Calculated properties

formula, space group, theory, cohesion energy calculated with SO coupling [eV atom⁻¹]
RbPtO2, "Cmcm, No. 63", DFT (r2SCAN), 3.95